- GaPdNb (space group P6$_{3}$/mmc): r2SCAN electron occupation of the 4d subshell per niobium atom 4.2, occupied Nb 4d band center relative to the Fermi level -2.55 eV, electron occupation of the 4d subshell per palladium atom 9.1, occupied Pd 4d band center relative to the Fermi level -4.08 eV, electron occupation of the 4s subshell per gallium atom 1.1, occupied Ga 4s band center relative to the Fermi level -7.35 eV
- Ti$_{3}$HfO$_{8}$ (space group P$\bar{1}$): r2SCAN C$_{45}$ -5.4 GPa, C$_{46}$ -0.4 GPa, C$_{56}$ 22.9 GPa
- SrAgCrTe3 (space group P21/m), (010) surface, 8.4 Å film: optB88-vdW (remark: doubtful: it includes the strain energy of another functional's geometry) surface energy per unit area 0.7 J m⁻²
- AlGa$_{3}$Sb$_{4}$ (space group P$\bar{4}$3m), Al 2p level, reference: aluminium, in space group 225: r2SCAN core-level binding energy referenced to the VBM 72.93 eV, BE shift 0.23 eV, initial-state term of the binding energy shift ΔE$_{B}$ -0.09 eV, screening contribution to ΔE$_{B}$ 0.32 eV
- Sr$_{3}$BaO$_{3}$ (space group Imm2), -0.5% (001) biaxial strain: PBEsol ΔE vs. the undeformed cell 0.178 meV per atom, mean biaxial stress (tension positive) -0.172 GPa
- AlLiO$_{2}$ (space group Pnma): HSE06 computed minimum direct band gap 8.28 eV
- Sn$_{3}$NiAg$_{2}$La$_{3}$ (space group P$\bar{6}$2m): MACE-MPA-0 (machine-learned potential) bulk modulus 62 GPa
- In$_{3}$Pd$_{12}$Mg (space group P4/mmm): r2SCAN bare Drude plasma energy 4.62 eV, lowest unscreened intraband plasma energy over electric-field directions 4.10 eV, plasmonic quality factor −ε$_{1}$/ε$_{2}$ at 633 nm 0.30, solar energy absorption of an opaque layer 35 %, T$_{lum}$ (film thickness 10 nm) 20 %, width of the energy range where the principal components of Re ε differ in sign 0.00 eV
- Ag (111)/SrCaSn (001) Schottky contact: r2SCAN+rVV10 with HSE06 band edges (remark: this method failed a lab check: a barrier's change between two metals on one substrate) n-type Schottky barrier height 0.430 eV, p-type Schottky barrier height 0.189 eV
- FeMn$_{3}$Te$_{6}$ (space group R3): r2SCAN slope of ln(magnetic moment) vs. ln(volume) 0.65, bulk modulus −V(∂P/∂V) 45.7 GPa
- Cu$_{4}$Ni$_{2}$Y$_{3}$ (space group C2/m): r2SCAN real part of the dielectric constant at a wavelength of 633 nm -5.2, dielectric loss factor ε″ at 633 nm wavelength 17
- Ca3MgAl8 (space group R3m): r2SCAN shear modulus 37 GPa, modulus of elasticity in tension 92 GPa
- Cd$_{4}$OS$_{3}$ (space group Pmn2$_{1}$), vanadium-on-cadmium substitution, under growth conditions most conducive to the defect, on the 2a site at (0, 0.82, 0.45): r2SCAN with HSE06 band edges (remark: further charges may be stable) energy of formation for net charge +2 with the electron chemical potential at the VBM -0.21 eV, energy of formation for net charge +1 with the electron chemical potential at the VBM 0.51 eV
- YScO3 (space group Pnma), interstitial Sc: r2SCAN with HSE06 band edges (remark: further charges may be stable) zero-phonon line for hole capture in charge state +2 4.24 eV, Franck–Condon relaxation energy on hole trapping by the +2 charge state 1.10 eV, average phonon energy for hole capture in charge state +2 55 meV, emission peak energy for radiative hole capture in charge state +2 3.14 eV, luminescence band width at room temperature for capture of a hole by the defect with charge +2 0.65 eV
- GaZr$_{3}$C$_{2}$ (space group P6$_{3}$/mmc): r2SCAN Im ε$_{inter}$ at ħω = 0.5 eV 35, Im ε$_{inter}$ at ħω = 0.75 eV 27, Im ε$_{inter}$ at ħω = 1 eV 23, Im ε$_{inter}$ at ħω = 1.25 eV 18, Im ε$_{inter}$ at ħω = 1.5 eV 17, Im ε$_{inter}$ at ħω = 2 eV 18
- Sc$_{3}$BiS$_{6}$ (space group P2$_{1}$/m), T/K = 600: r2SCAN cubic anharmonicity of the forces at classical thermal amplitudes as a percentage of the harmonic term 24, percent of heat-carrying phonon scattering due to four-phonon processes 18, percentage of lattice thermal conductivity from wave-like tunnelling 47
- HfTi2Ga4 (space group Immm): PBEsol E$_{form}$ -0.5 eV per atom
- Sr2Ni4GeSi (space group P-3m1), (10-10) surface, 7.0 Å film: PBEsol DOS within ~0.2 eV of E$_{F}$ 0.719 states/eV per atom
- AgFr$_{2}$F$_{8}$ (space group I4/mmm): HSE06 computed energy gap 2.4 eV
- Ni$_{9}$TaY$_{2}$ (space group P4/mmm): r2SCAN principal component of the electric field gradient at the yttrium site -0.74 ×10²¹ V/m², η$_{Q}$(Y) 0.00, principal component of the electric field gradient at the tantalum site -3.31 ×10²¹ V/m², η$_{Q}$(Ta) 0.00, Ta quadrupolar coupling constant C$_{Q}$ (absolute value) 254 MHz, Ta NQR frequency ν$_{NQR}$ (highest line) 54.4 MHz
- Al$_{2}$Cu$_{3}$Ir (space group Cmmm): HSE06 average volume per atom 13 Å³ per atom
- RuCeRbH$_{6}$ (space group F$\bar{4}$3m): r2SCAN electron occupation of the 4d subshell per ruthenium atom 7.5, VBM-referenced center of mass of the occupied Ru 4d partial DOS -1.60 eV, electron occupation of the 1s subshell per hydrogen atom 1.2, VBM-referenced center of mass of the occupied H 1s partial DOS -3.30 eV
- Y2TiSnO6 (space group P21/m): r2SCAN+rVV10 average volume per atom 14 Å³ per atom
- Ni$_{5}$Co$_{2}$Hf$_{2}$ (space group C2/m): r2SCAN plasma frequency 2.54 eV, √⟨v_F²⟩ 2.20 ×10⁵ m/s, bulk resistivity × electron mean free path 17.9 ×10⁻¹⁶ Ω m², lowest free-carrier plasma energy 2.28 eV, ω$_{p}$,max 2.93 eV, ρλ product along the best axis 13.8 ×10⁻¹⁶ Ω m²
- Sn$_{2}$BiScBa$_{2}$O$_{9}$ (space group Cmmm), at the lattice parameters of Ba$_{2}$ScBiPb$_{2}$O$_{9}$: r2SCAN median of the optical transition energies 6.263 eV
- Al$_{3}$Au$_{2}$IrHf$_{3}$ (space group P31m), neutral iridium-on-aluminum antisite defect (Ir$_\text{Al}$), 27 atoms per supercell: r2SCAN mean outward displacement of first-shell atoms from the defect site -0.032 Å, largest displacement magnitude among host-lattice atoms 0.217 Å
- Ir$_{3}$MnZr$_{4}$ (space group I4/mmm): r2SCAN + SOC m$_{orb}$(Mn) for M ∥ a 0.029 Bohr magnetons
- orthorhombic Bi3IrO7 (space group Cmcm, No. 63): r2SCAN, from the optical spectrum intraband plasma frequency 2.28 eV
- pyrite-type PdN$_{2}$, yttrium-on-palladium substitution (Y$_\text{Pd}$), 12.5% Y substitution: r2SCAN (remark: doubtful) unit-cell edge length a 5.061 Å, mean dopant-site bond length (CN = 6) 2.347 Å, atomic volume change ΔΩ/Ω$_{0}$ 1.566 %
- BeCd$_{2}$O$_{3}$ (space group Cmc2$_{1}$): r2SCAN vibrational frequency with the highest IR intensity 640 1/cm, intensity of the strongest IR band 911 km/mol, total IR intensity 4067 km/mol, max. polar LO freq. 823 1/cm
- Rb$_{4}$H$_{4}$Te$_{2}$O$_{10}$·10H$_{2}$O (space group P$\bar{1}$): r2SCAN electron DOS effective mass 0.84 m₀, effective conduction band density of states (300 K) 1.9e+19 cm^-3, energy difference between the first and second conduction bands 1.30 eV, DOS effective mass m*$_{DOS}$ (holes) 18 m₀, N$_{v}$ at room temperature 1.9e+21 cm^-3, E(VB) − E(VB−1) 0.03 eV
- ZrS1.256O0.744 (space group P-3m1), random alloy: HSE06 (remark: The cell didn't keep the structure that is given, since its atoms lie 0.35 Å (rms) from their sites, so its values are those of a distorted form) computed band gap in the presence of spin-orbit coupling 2.35 eV